Calculated properties

LaIr2Si2 (space group I4/mmm) was studied in DFT (PBEsol), where its volume of the conventional unit cell (10 atoms) equals 172.3 Å³ and its volume per atom equals 17.23 Å³.

BaAg4Sb2 (space group R-3m) was studied in DFT (PBEsol), where its unit-cell volume (hexagonal axes) equals 495.8 Å³ and its number of formula units Z equals 3.

Within r2SCAN meta-GGA, NaYO2 (space group R-3m) is found to have a volume of the unit cell (hexagonal axes) of 165.0 Å³, a number of formula units Z of 3 and a volume per atom of 13.75 Å³.

WAl (space group P-6m2) was studied in AM05, where its unit cell volume (Z = 1) equals 30.41 Å³.

Au2Ga2S3Te (space group C2) was studied in PBEsol+D3(BJ), where its cell volume equals 351.2 Å³ and its number of formula units Z equals 2.

VFe3N (space group Pm-3m) was studied in DFT (PBE) (remark: doubtful), where its unit cell volume equals 53.27 Å³ and its number of formula units Z equals 1.

Within MACE-MPA-0 (machine-learned potential), Sc4BiSb3 (space group Cmmm) is found to have a cell volume of 415.8 Å³ and a number of atoms in the cell of 16.

Within r2SCAN meta-GGA, NaGdSiS4 (space group P2_1) is found to have a volume of the conventional unit cell (14 atoms) of 320.7 Å³.